Calculated properties

Within r²SCAN+rVV10 with HSE06 band edges, Al$_2$O$_3$(11$\bar{2}$3) (R$\bar{3}$c) covered by MnS(100) (Fm$\bar{3}$m), coincidence cell 2 is found to have a valence band offset ΔE$_v$ (positive if lower in the substrate) of 3.19 eV and a conduction band offset ΔE$_c$ (positive if lower in the substrate) of -2.19 eV.

monoclinic Ba$_2$P$_7$Br (space group P2$_1$/m) was studied in r²SCAN+rVV10 and r²SCAN, where its electron polaron coupling constant α equals 1.74, its binding energy of the electron polaron equals 30 meV, its electron-polaron mass m$_{pol}$ equals 1.1 m0, its α$_h$ equals 2.05, its polaronic binding energy of a hole equals 36 meV and its hole-polaron mass m$_{pol}$ equals 1.3 m0.

Sr2TiSnO6 (space group C2/m) was studied in HSE06 hybrid DFT, where its calculated electronic band gap equals 4.7 eV.

Within r²SCAN+rVV10, C4H11AuBIN2 (space group P-1) is found to have a 2p orbital population per N atom (occupied states) of 3.0, a centroid of the occupied N 2p PDOS (E$_{VBM}$ = 0) of -6.42 eV, a 1s orbital population per H atom (occupied states) of 0.7, a centroid of the occupied H 1s PDOS (E$_{VBM}$ = 0) of -5.77 eV, a 5d orbital population per Au atom (occupied states) of 9.6 and a centroid of the occupied Au 5d PDOS (E$_{VBM}$ = 0) of -3.49 eV.

monoclinic SnMgAsP (space group Cc) was studied in HSE06 hybrid DFT, where its calculated electronic band gap equals 1.7 eV.

Within r2SCAN meta-GGA, tetragonal In$_2$ZnCu$_4$Ti (space group P4/mmm) is found to have a cell volume per atom of 15 Å3/atom.

zinc-blende CdTe (space group F-43m) was studied in r2SCAN meta-GGA, where its static relative permittivity equals 11. As measured, it has a static permittivity of 10.2 (zincblende, 300 K).

tetragonal MnKBrCl$_2$ (space group P4/mmm) was studied in r²SCAN+U+rVV10, where its absolute value of the nuclear quadrupole coupling constant of manganese equals 13.8 MHz, its max. NQR freq. (Mn) equals 4.14 MHz, its Br-site V$_{zz}$ equals 17.8 ×10²¹ V/m², its electric field gradient asymmetry η at the bromine nucleus equals 0.00, its absolute value of the nuclear quadrupole coupling constant of bromine equals 133 MHz and its max. NQR freq. (Br) equals 66.4 MHz.

Within HSE12, rhombohedral Al$_3$ScInN$_5$ (space group R3m) (+1.2% uniaxial strain parallel to [0001]) is found to have a calculated electronic band gap of 3.0 eV.

Within r2SCAN meta-GGA, WRu3Al2 (space group P4/mmm) (+2% biaxial strain in the (100) plane) is found to have a lowest zone-centre optic mode frequency (negative when imaginary) of 104.6 cm⁻¹.

the perovskite-type cadmium metagermanate(100) surface (film thickness 10.6 Å) was studied in HSE06 hybrid DFT, where its calculated electronic band gap equals 2.7 eV.

orthorhombic SnUIn$_2$O$_8$ (space group Cmmm) was studied in r²SCAN with spin–orbit coupling, where its valence-band spin splitting Δ$_v$ equals 0.00 meV, its valence-band linear Rashba/Dresselhaus spin-splitting coefficient equals 0.00 eV Å, its conduction band spin-splitting energy equals 0.00 meV and its conduction-band spin-splitting coefficient α equals 0.00 eV Å.

Within MACE-MPA-0 (machine-learned potential), hexagonal ZnInV$_4$C$_2$ (space group P$\bar{6}$m2) is found to have an arithmetic mean of the Voigt and Reuss shear moduli of 80.49 GPa, a Hill Young's modulus E$_H$ of 208.9 GPa, a c$_{11}$ of 286.9 GPa, a c$_{12}$ of 117.0 GPa, a c$_{13}$ of 118.5 GPa and a c$_{33}$ of 267.4 GPa.

Within r²SCAN+rVV10, cinnabar-type mercury monoxide is found to have a vibrational contribution to the free energy at 50 K of 42 meV atom⁻¹, a vibrational contribution to the free energy at 100 K of 36 meV atom⁻¹, a vibrational contribution to the free energy at 200 K of 14 meV atom⁻¹, a vibrational contribution to the free energy at 298 K of -18 meV atom⁻¹, a vibrational contribution to the free energy at 600 K of -154 meV atom⁻¹ and a vibrational contribution to the free energy at 1000 K of -393 meV atom⁻¹.

hexagonal Ag$_3$Si (space group P6$_3$/mmc) was studied in HSE12s, where its cell volume per atom equals 17 Å3/atom.

Within DFT (PBEsol), rhombohedral Ti$_2$Ge$_5$C$_7$ (space group R3m) ((0001) in-plane biaxial strain of +1.2%) is found to have a lowest zone-centre optic mode frequency (negative when imaginary) of 55.10 cm⁻¹, a mean high-frequency relative permittivity of 11.12 and a zero-frequency electronic refractive index (directional average) of 3.335.